With optB86b-vdW, we obtain for Sn₈CoMn₃ in P422 (remark: another spin order may be lower) a net magnetic moment per formula unit of 2.00 μB.
With r2SCAN meta-GGA, we obtain for Fe₃CaO₅ in Cmcm (remark: other calculations of this phase find no net moment) a net magnetic moment per formula unit of 14.00 μB.
Calculations on Cu₂Ho₂O₅ in Pna2₁ with r2SCAN meta-GGA (remark: 4f moments left out) yield a net magnetic moment per formula unit of 0.00 μB.
Calculations on Fe₂Si (diiron silicide) in I4/mmm with r2SCAN meta-GGA (remark: another spin order may be lower) yield a net magnetic moment per formula unit of 3.34 μB.
Calculations on ZrCuKSe₃ in Cmcm with r2SCAN meta-GGA yield a net magnetic moment per formula unit of 0.00 μB.
With r2SCAN+rVV10, we obtain for Sn₁₂IrK₃ in Fm-3 a net magnetic moment per formula unit of 0.00 μB.
With r2SCAN meta-GGA, we obtain for Pt₃Ir in R-3m a net magnetic moment per formula unit of 0.00 μB.
Calculations on CrOsO4 in P2/c with r2SCAN+U yield a net magnetic moment per formula unit of 0.00 μB.
With DFT (PBE), we obtain for TiNbCo4Al2 in P4/mmm (remark: another spin order may be lower) a net magnetic moment per formula unit of 3.00 μB.
With r2SCAN meta-GGA, we obtain for elpasolite YbNaRb₂F₆ (remark: the magnetic order is undecided) a net magnetic moment per formula unit of 1.0 μB.
With r2SCAN meta-GGA, we obtain for NiLi₂H₄ in I4/mmm a net magnetic moment per formula unit of 0.00 μB.
Calculations on CuPd₂Co in P4/mmm with r2SCAN meta-GGA yield a net magnetic moment per formula unit of 2.57 μB.
Calculations on CuIrOs₈ in R3m with DFT (PBE) yield a net magnetic moment per formula unit of 0.00 μB.
With DFT (PBE), we obtain for Co₃CdO₄ in Pm (remark: not the ground state) a net magnetic moment per formula unit of 9.04 μB.
With r2SCAN meta-GGA, we obtain for Al₂AgIr₂MnTi₂ in P-4m2 a net magnetic moment per formula unit of 0.00 μB.
With r2SCAN+rVV10, we obtain for WO₂Br₂ (tungsten dibromide dioxide) in Fmm2 a net magnetic moment per formula unit of 0.00 μB.
With r2SCAN meta-GGA, we obtain for MgSc₂ in I4/mmm a net magnetic moment per formula unit of 1.14 μB.
Calculations on AlInBeSiAs₄ in I-4 with r2SCAN+rVV10 yield a net magnetic moment per formula unit of 0.00 μB.
Calculations on WTa₆N₇ in P-6 with r2SCAN meta-GGA yield a net magnetic moment per formula unit of 0.00 μB.
Calculations on TiBa₂PoO₆ in Fm-3m with HSE06 hybrid DFT yield a net magnetic moment per formula unit of 0.00 μB.
With WC, we obtain for Zn₆Au₈FeMn in I4/mmm (remark: another spin order may be lower) a net magnetic moment per formula unit of 7.00 μB.
With r2SCAN+rVV10, we obtain for Co₂CuSe₃ in C2/m (remark: the magnetic order is undecided) a net magnetic moment per formula unit of 0.31 μB.
With r2SCAN meta-GGA, we obtain for Mo₃TlSe₃ in P6₃/m a net magnetic moment per formula unit of 0.00 μB.
With r2SCAN meta-GGA, we obtain for Y3Co7Cu2 in R-3m a net magnetic moment per formula unit of 8.77 μB.